DFT results

DFT-LDA predicts that Sr₂PtZn intermetallic (space group No. 160) has a volume of 31 Å³ per atom.
r2SCAN meta-GGA gives a random alloy of Cr0.5Zr0.5N (space group Fm-3m) a formation energy of -1.3 eV per atom.
r2SCAN meta-GGA predicts that YScAs₂ (yttrium scandium arsenide) (space group No. 123) has a nearest neighbours (Sc–As) of 2.83 Å and a nearest neighbours (Y–As) of 2.83 Å.
r2SCAN meta-GGA predicts that Pt2Te (space group P63/mmc) has a rms displacement along one axis at 0 K (Pt) of 0.031 Å and a rms displacement along one axis at 0 K (Te) of 0.035 Å.
SCAN+rVV10 predicts that WNb2C2Si (space group P63/mmc) has a calculated band gap of 0.0 eV.
r²SCAN with HSE06 band edges gives P on N's site in In2(CN2)3 (space group R-3c) (remark: further charges may be stable) a transition level above valence band (+4/+1) of 0.80 eV, a transition level below conduction band (+4/+1) of 2.56 eV, a transition level above valence band (+1/0) of 1.02 eV and a transition level below conduction band (+1/0) of 2.35 eV.
r2SCAN meta-GGA predicts that Rb3VO(CO3)(O2)2 (space group Cm) has a gap slope with pressure of 19.7 meV/GPa, a calculated gap slope with log volume of -0.56 eV, a calculated least direct gap slope with log volume of -0.78 eV and a hydrostatic bulk modulus of 28.3 GPa.
r²SCAN+rVV10 with HSE06 band edges predicts that Ca3AsCl3 (space group Pm-3m) has a p type limit above valence band of 0.49 eV and a n type limit below conduction band of -0.78 eV.
r2SCAN meta-GGA predicts that SrZnGaAl2 (space group I4mm) (remark: metallic, and in good metals electrons carry most of the heat) has a bulk over shear modulus of 1.18, a longitudinal sound speed of 5.51 km/s, a transverse sound speed of 3.47 km/s, a mean sound speed of 3.82 km/s, a Debye temperature of 416 K and a minimum lattice thermal conductivity of 0.93 W/(m K).
r2SCAN meta-GGA predicts that ordered TiGe₁.₅Si₀.₅ (space group No. 51) (at a temperature of 600 K) (remark: metallic, and in good metals electrons carry most of the heat; by r2SCAN, their part is 31 W/(m K) at 300 K; the lattice part leaves out scattering by electrons, so may be too high) has a lattice thermal conductivity (a) of 8.0 W/(m K), a lattice thermal conductivity (b) of 7.5 W/(m K) and a lattice thermal conductivity (c) of 3.7 W/(m K).
r2SCAN meta-GGA predicts that the (1 0 0) surface plane of Al₁₂Si (aluminum silicide) (space group No. 204) (Al₄Si termination above 4 Al) has a work function of 4.3 eV.
r²SCAN+rVV10 gives the (0001) surface plane of Bi₁₀Se₃ (bismuth selenide) (space group No. 166) a surface energy of 0.3 J/m².
HSE03 gives YIr intermetallic (space group No. 194) (remark: doubtful: it relaxed to a cell whose proportions differ from the given one's by over 8%) a density of states within about 0.2 eV of the Fermi level of 0.509 states/eV per atom, a mean Fermi velocity of 3.397 10⁵ m/s, a shear modulus (Hill average) of 34.98 GPa, a Young's modulus (Hill average) of 95.11 GPa, an elastic constant C11 of 146.8 GPa and an elastic constant C12 of 70.48 GPa.
r2SCAN meta-GGA predicts that KCaCuF6 (space group Imma) has a distance to the next valence band of its spin of 0.59 eV.
r²SCAN+rVV10 with HSE06 band edges predicts that Hᵢ in ordered AlSb₀.₅As₀.₅ (space group No. 115) has a transition level above valence band (+1/-1) of 0.56 eV and a transition level below conduction band (+1/-1) of 0.77 eV.
r2SCAN meta-GGA predicts that BaGd₂ZnO₅ (barium gadolinium zinc oxide) (space group No. 62) (at a temperature of 600 K) has a lattice thermal conductivity of 1.7 W/(m K), an isotopically pure lattice thermal conductivity of 1.7 W/(m K), a lattice thermal conductivity in 100 nm grains of 1.6 W/(m K), a lattice thermal diffusivity of 0.63 mm²/s, an isochoric heat capacity of 2.78 MJ/(m³ K) and a heat capacity weighted anharmonic linewidth percent of frequency of 7.9.
r2SCAN meta-GGA gives Sc2IrPdAl4 (space group Amm2) a field gradient Vzz (Pd) of 3.83 ×10²¹ V/m², a field gradient's asymmetry (Pd) of 0.63, a quadrupole coupling size (Pd) of 61.1 MHz and a highest NQR line (Pd) of 17.2 MHz.
r²SCAN+rVV10 gives BaFe2PAs (space group I4mm) a volume of 18 Å³ per atom.
r²SCAN+rVV10 predicts that C20H24CuN2O4 (space group P-1) has an elastic constant (C11) of 29.8 GPa, an elastic constant (C12) of 17.4 GPa, an elastic constant (C13) of 13.7 GPa, an elastic constant (C22) of 31.5 GPa, an elastic constant (C23) of 9.4 GPa and an elastic constant (C33) of 32.3 GPa.
r²SCAN+rVV10 predicts that Pm-3m BaNbO3(110) on Fm-3m CaO(100) (remark: this method failed a lab check: work of separation) has a work of separation of 0.893 J/m².
RPBE predicts that Sr₂ZnSn₂OS₆ (space group No. 113) has a formation energy of -1.2 eV per atom.
r2SCAN meta-GGA gives Ba₃In₂MoO₉ (barium indium molybdenum oxide) (space group No. 164) a bulk over shear modulus of 1.87, a longitudinal sound speed of 5.97 km/s, a transverse sound speed of 3.34 km/s, a mean sound speed of 3.71 km/s, a Debye temperature of 454 K and a minimum lattice thermal conductivity of 1.2 W/(m K).
r²SCAN with HSE06 band edges predicts that Hᵢ in Ra₂B₅O₉I (space group No. 34) (in the growth regime where the defect forms most readily) has a formation energy with Fermi level in mid gap of 1.25 eV.
r²SCAN+rVV10 predicts that MnSbSe2Br (space group Pnma) (at 300 K) has a lattice thermal conductivity within one 100 nm grain (a) of 0.72 W/(m K), a lattice thermal conductivity within one 100 nm grain (b) of 1.3 W/(m K) and a lattice thermal conductivity within one 100 nm grain (c) of 0.59 W/(m K).